Computed values

CeCr2Si2C (space group #123) | r²SCAN | field gradient Vzz (C) 2.10 ×10²¹ V/m² | field gradient's asymmetry (C) 0.00
Pb2Se5 (space group P1) | r2SCAN with spin–orbit coupling (remark: The undoped crystal's own electrons and holes change the coefficient by 10 μV/K or more up to 10¹⁸ per cm³ at 300 K, up to 10¹⁹ at 600 K and up to 10²⁰ at 900 K, and the second set's often at heavier doping and lower temperature too. Those values, of which some even have their sign reversed, hang on the gap, and on giving electrons and holes the same relaxation time. r2SCAN usually makes a gap too narrow. HSE06 gives these bands a gap of 0.59 eV) | undoped carriers of each sign (300 K) 2e+17 per cm³ | undoped carriers of each sign (600 K) 6.9e+18 per cm³ | undoped carriers of each sign (900 K) 3.3e+19 per cm³
Bi2ScO4Cl (space group #123) | r²SCAN | hole mass (in the ab plane) 0.94 m_e | hole mass (along c) 0.99 m_e
CaScSe2 (space group #166) | r²SCAN | states at the Fermi level per eV per atom of its element (Ca 3d) 0.27 | states at the Fermi level per eV per atom of its element (Sc 3d) 1.41 | states at the Fermi level per eV per atom of its element (Se 4p) 0.055
cubic cadmium sulfide (110) on top of ditellurium pentoxide (001) | r2SCAN+rVV10 | work of separation 0.557 J/m² | shortest distance across 2.20 Å | interface dipole 0.240 eV
ScVO3 (space group #148) | r2SCAN with spin–orbit coupling | spin magnetisation 0.43 T
Ti5CrRu6 (space group #71) | r²SCAN | formation energy -0.7 eV per atom
Mn3Ir (space group P63/mmc) | r²SCAN | rms displacement along one axis at 0 K (Mn) 0.042 Å | rms displacement along one axis at 0 K (Ir) 0.030 Å
CaTi4Ir5 (space group P4/mmm) | r²SCAN | reflectance (450 nm) 52 % | reflectance (550 nm) 51 % | reflectance (633 nm) 52 % | reflectance (650 nm) 51 %
TiAlN2 (space group #166) | MACE-MPA-0 (machine-learned potential) | formation energy -1.4 eV per atom
TiTa6Ru2 (space group #12) | r²SCAN | elastic constant (C11) 327 GPa | elastic constant (C12) 164 GPa | elastic constant (C13) 152 GPa | elastic constant (C22) 352 GPa | elastic constant (C23) 162 GPa | elastic constant (C33) 350 GPa
MoRu2Al (space group #123) | GGA-PBEsol (remark: without LO-TO splitting) | highest zone-center phonon frequency 352 cm⁻¹